Calculated properties

With PET-MAD-S 1.6 (machine-learned potential), we obtain for ordered In0.5Ga0.5As in P3m1 a unit cell volume (8 atoms) of 205.3 Å³ and a volume per atom of 25.67 Å³.